DFT results

Bi1 Cu2 Te2 (space group No. 194) / r2SCAN+rVV10 / enthalpy of formation -0.06 eV/atom